Formula; Space group; Theory; Unit cell volume [Å³]; Number of formula units Z
Ba2Mg2Se3S; #25; HSE06 hybrid DFT; 222.7; 1